DFT results

We ran r2SCAN+rVV10 on InFeB2O6 (R-3) (-2% uniaxial strain along [11-20]) (remark: not the ground state) and found that its maximum spin magnetic moment on a single atom is 4.121 μB.

When the (010) surface of BaAu2VSe4 (I222) (7.8 Å film) is calculated with BEEF-vdW, the maximum spin magnetic moment on a single atom is 1.087 μB.

When K2AuCoO4 (Pm) is calculated with r2SCAN, the maximum spin magnetic moment on a single atom is 1.627 μB.

We ran LDA on BaCoSeSO8 (Cm) (spins parallel) and found that its maximum spin magnetic moment on a single atom is 2.497 μB.

We ran HSE06 on CrV2S4 (P-1) and found that its maximum spin magnetic moment on a single atom is 2.780 μB.

When BaFeSbO6 (P312) (spins alternating (10-10) planes) is calculated with OFR2, the maximum spin magnetic moment on a single atom is 2.273 μB.

We ran PBEsol on BaSrLaFeO6 (F-43m) (remark: not the ground state) and found that its maximum spin magnetic moment on a single atom is 2.388 μB.

We ran HSE06 on FeSbO4 (Cmmm) and found that its maximum spin magnetic moment on a single atom is 4.214 μB.

When a (001) slab of sodium trifluorocuprate (Pnma) (10.7 Å film) is calculated with r2SCAN+D4, the maximum spin magnetic moment on a single atom is 0.783 μB.

When a (010) slab of LaVOSe2 (C2/m) (3.9 Å film) is calculated with HSE06, the maximum spin magnetic moment on a single atom is 1.929 μB.

We ran LAK on KAgRuCl6 (P312) and found that its maximum spin magnetic moment on a single atom is 1.323 μB.

When Ca2MnMoO6 (I4/m) is calculated with HSE06 (remark: doubtful), the maximum spin magnetic moment on a single atom is 2.717 μB.

We ran HSE06 on Ba2LuFeO6 (Fm-3m) (remark: not the ground state) and found that its maximum spin magnetic moment on a single atom is 2.787 μB.

When CuOF (Pna21) is calculated with HSE06+D3(BJ), the maximum spin magnetic moment on a single atom is 1.163 μB.

We ran LDA+U on BaCuCrF6 (C2) and found that its maximum spin magnetic moment on a single atom is 2.948 μB.

We ran r2SCAN on Cu2NiZrO4 (P2/m) and found that its maximum spin magnetic moment on a single atom is 1.651 μB.

We ran LDA+U on the (110) surface of Ag2MnCr2S6 (C2/m) (10.1 Å film) and found that its maximum spin magnetic moment on a single atom is 3.714 μB.

We ran r2SCAN on a Mg-for-Li substitution in lithium azide (C2/m) (1 in 12) and found that its maximum spin magnetic moment on a single atom is 0.042 μB.

We ran r2SCAN on a (10-10) slab of PdRuF6 (R-3) (5.8 Å film) and found that its maximum spin magnetic moment on a single atom is 1.650 μB.

We ran r2SCAN+D3(BJ) on C4H12Br4CuN2 (C2/c) (at 9 GPa) and found that its maximum spin magnetic moment on a single atom is 0.472 μB.

We ran TASK on the (10-11) surface of Pu2O2S (P-3m1) (8.8 Å film) and found that its maximum spin magnetic moment on a single atom is 5.259 μB.

We ran HSE06 on Ca2Cr2O5 (P4/mmm) (remark: not the ground state) and found that its maximum spin magnetic moment on a single atom is 2.453 μB.

When Lu substituting for Ag in AgBC4N4 (P-43m) (1 in 4) is calculated with r2SCAN+D3(BJ) (remark: doubtful: differences from other cells or methods may come from unequal k-meshes, smearings or other settings), the maximum spin magnetic moment on a single atom is 0.214 μB.

When CsNaMnCl4Br2 (I-4m2) is calculated with TASK, the maximum spin magnetic moment on a single atom is 3.399 μB.

We ran PBEsol+SOC on Cs2FeH4 (I4/mmm) and found that its maximum spin magnetic moment on a single atom is 2.022 μB and its maximum on-site orbital magnetic moment (absolute value) is 0.187 μB.

When MnFeSi (Cm) is calculated with PBEsol, the maximum spin magnetic moment on a single atom is 2.101 μB.

We ran HSE06+D3(BJ)-ATM on MoVSe4 (P-6m2) and found that its maximum spin magnetic moment on a single atom is 1.278 μB.

We ran sX-LDA on AgCo4MnSe8 (F-43m) and found that its maximum spin magnetic moment on a single atom is 4.553 μB.

When a (001) slab of Ca3Co4Ga2 (C2/m) (7.7 Å film) is calculated with r2SCAN, the maximum spin magnetic moment on a single atom is 1.704 μB.